According to DFT-PBEsol, HfNb6Mo5 in P3m1 has a phonon-limited electrical resistivity at room temperature in the lowest-resistivity direction of 12.25 μΩ cm, a ratio of the largest to the smallest principal resistivity of 1.15, an electron-phonon resistivity at 77 K in the Ziman approximation of 1.74 μΩ cm, a phonon-limited temperature coefficient of resistivity α (300 K) of 0.369 % per K, an electron momentum relaxation time at room temperature (Drude model) of 9.3 fs and a Drude plasma frequency ω_p from PBEsol of 6.40 eV.